First-principles data

[r²SCAN+U] Na2PbNiF8 in Cmmm: net magnetic moment μ = 0.00 μB per atom
[r²SCAN+rVV10] Fm-3m YSe(100) grown on P-3m1 Nd2O2S(0001): shortest nearest-neighbor distance across the interface = 2.18 angstrom, interfacial dipole = 0.45 eV
[DFT-r2SCAN] O13P3Sr5 in P6_3/m, at 300 K: force from third-order IFCs as % of that from second-order IFCs at classical thermal displacements = 14
[DFT-r2SCAN] CuRu5Zr6 in Immm: shortest Zr–Cu bond length = 2.82 angstrom, shortest Zr–Ru bond length = 2.82 angstrom
[DFT-r2SCAN] Fe6IrRh5 in Immm: net magnetic moment μ = 2.21 μB per atom
[HISS] La3Pd(1 0 0) surface in Pnma, 3.6 Å film (remark: doubtful: it includes the strain energy of another functional's geometry): surface energy σ = 0.99 J/m^2
[r²SCAN+D4] AsGaS4 in I-4, on the lattice of InAsS4: lowest zone-center optical phonon frequency (negative if imaginary) = 86.58 cm⁻¹, direction-averaged optical dielectric constant = 5.186, direction-averaged n(0) = 2.277, double refraction (ne − no) = 0.099
[DFT-r2SCAN] Ir5SrZn7 in Imm2: elastic tensor component C11 = 275 GPa, elastic tensor component C12 = 123 GPa, elastic tensor component C13 = 93.8 GPa, elastic tensor component C22 = 265 GPa, elastic tensor component C23 = 59.5 GPa, elastic tensor component C33 = 247 GPa
[HSE03] L12 titanium trialuminide in Pm-3m, +1% biaxial strain in the (001) plane, other dimensions held: lowest zone-center optical phonon frequency (negative if imaginary) = 255.1 cm⁻¹
[DFT-r2SCAN] Au5Cs2In8 in R-3m: crystallographic density Dx = 8.05 g/cm3, E_compound − E_competing phases = 40 meV/atom, cohesion energy = 2.81 eV/atom, total density of states (TDOS) at EF = 0.31 per eV per atom
[r²SCAN+U+rVV10] Br4ClMnTl2 in P4/mmm: principal component of the electric field gradient at the thallium site = -4.33 ×10²¹ V/m², Tl quadrupolar asymmetry parameter ηQ = 0.55, principal component of the electric field gradient at the bromine site = 25.4 ×10²¹ V/m², Br quadrupolar asymmetry parameter ηQ = 0.14, Br NQCC (absolute value) = 190 MHz, highest nuclear quadrupole resonance frequency of bromine = 95.1 MHz
[DFT-r2SCAN] O6RuSb2 in P4_2/mnm: partial DOS of Ru 4d states at EF per eV and Ru atom = 2.11, partial DOS of Sb 5s states at EF per eV and Sb atom = 0.045, partial DOS of Sb 5p states at EF per eV and Sb atom = 0.015, partial DOS of O 2p states at EF per eV and O atom = 0.088
[DFT-r2SCAN] Y6CoI10 in P-1, neutral Y-on-I antisite (site 3 of 5), 34-atom cell, from the pure elements: ΔEf = 4.46 eV
[HSE06+SOC] Bi2Se2Te in R3m, valence-band holes: thermopower at 600 K for a doping level of 1e+19 cm⁻³ = 167 μV/K, thermopower at 600 K for a doping level of 1e+20 cm⁻³ = 194 μV/K, thermopower at 600 K for a doping level of 1e+21 cm⁻³ = 78 μV/K
[r²SCAN+rVV10] Ag2Rb2Se4Sn in C222: crystallographic density Dx = 5.00 g/cm3, E_compound − E_competing phases = 68 meV/atom, cohesion energy = 3.18 eV/atom
[r²SCAN and r²SCAN+rVV10] Cs3CdBr5 in I4/mcm: static dielectric constant κ = 6.6